Calculated properties

With r2SCAN+U, we obtain for double perovskite Tb2NiMnO6 (remark: 4f levels left out) an energy above hull of 0.0 meV/atom, a density of 8.03 g/cm³ and a net moment without 4f moments of 5 μB per formula unit.
Calculations on Mg(VO)2(PO4)2 (P21/c) with r2SCAN+U yield an energy above hull of 0.0 meV/atom and a density of 3.39 g/cm³.